Crystal, Symmetry, Theory, Result
HfZrNb2Ga2, I4mm, r2SCAN, cell volume V 223.3 Å³; number of formula units Z 2
C10H18Al2N2O12, C2, r2SCAN+rVV10, cell volume V (Z = 2) 720.7 Å³
Sr2AuSi, Amm2, rev-vdW-DF2, cell volume V (Z = 2) 231.2 Å³
K2PtTe2, Immm, r2SCAN+rVV10, cell volume V (Z = 2) 336.0 Å³; volume per atom 33.60 Å³
HgBiOSe, C2, LDA, cell volume V (16 atoms) 334.7 Å³
Cr2N, P-31m, PBEsol, cell volume V (9 atoms) 84.06 Å³
HfTaMoTc, F-43m, r2SCAN, cell volume V 269.8 Å³; number of atoms in the cell 16
CoGaS3, Cmc2_1, r2SCAN+rVV10, cell volume V 348.0 Å³; number of atoms in the cell 20